{"formula": "CdMg4Se3Te2", "sg": "Cm", "xc": "DFT (LDA)", "remark": "doubtful: it includes the strain energy of another functional's geometry", "ΔHf [eV per atom]": -0.95}
{"formula": "monoclinic LiPr(SO4)2", "sg": "P21/c, monoclinic", "xc": "DFT-r2SCAN", "remark": "4f levels left out", "formation energy relative to the convex hull [meV/atom]": 0.0, "density [g cm⁻³]": 3.58, "experiment": "density = 3.57 g/cm³ (monoclinic, pycnometry)"}
{"formula": "β-selenium(IV) oxide", "xc": "r2SCAN+rVV10", "computed Eg [eV]": 4.15}
{"formula": "monoclinic lanthanum gallium titanium oxide (LaGaTiO5)", "sg": "C2/c, monoclinic", "xc": "r2SCAN shifted to the HSE06 gap", "refractive index extrapolated to infinite wavelength": 2.07, "ε∞": 4.27, "n(589 nm)": 2.12, "birefringence Δn at long wavelengths": 0.053, "optical birefringence at 589 nm": 0.063, "Abbe number": 27}
{"formula": "monoclinic Ag2CdSiTeSe3", "sg": "Cm, monoclinic", "case": "zinc-for-silicon substitution", "xc": "r2SCAN+rVV10, against HSE06's band edges", "defect acceptor level above the valence band edge [eV]": 0.03, "deepest defect level measured from the nearest band edge [eV]": 0.55}
{"formula": "orthorhombic BaPbOS", "sg": "Pca21, orthorhombic", "xc": "r2SCAN+rVV10", "computed minimum direct energy gap [eV]": 2.41, "bandgap calculated with spin–orbit coupling (SOC) [eV]": 2.29}
{"formula": "P-3m1 SrMg2As2(10-11) on I-42d AgInS2(110)", "xc": "r2SCAN+rVV10 with HSE06 band edges", "VBO (SrMg2As2 − AgInS2) [eV]": 0.910, "CBO (SrMg2As2 − AgInS2) [eV]": 1.31}
{"formula": "orthorhombic intermetallic IrGa2Al", "sg": "Cmcm, orthorhombic", "xc": "DFT-r2SCAN", "electron occupation of the 3p subshell per aluminum atom": 1.7, "band center ε_3p − EF of occupied Al states [eV]": -4.54}
{"formula": "orthorhombic intermetallic La5YIn6", "sg": "Immm, orthorhombic", "case": "(001) face, thickness t = 8.2 Å", "xc": "r2SCAN+D3(BJ)+SOC", "remark": "doubtful: it includes the strain energy of another functional's geometry", "surface energy σ [J m-2]": 1.01}
{"formula": "tetragonal ordered MgS0.4Te0.6", "sg": "I-4m2, tetragonal", "xc": "DFT-r2SCAN", "lattice parameter along the a axis [Å]": 4.397, "cell parameter along the c axis [Å]": 29.77, "density [g cm⁻³]": 3.280, "avg. NN distance rNN [Å]": 2.634}
{"formula": "Ba2CdZnAs2F2", "sg": "P-4m2", "xc": "DFT-r2SCAN", "computed Eg [eV]": 0.91}
{"formula": "monoclinic GeSi3HBr", "sg": "P21/m, monoclinic", "xc": "DFT-HSE06", "net magnetic moment μ [μ_B/atom]": 0.00}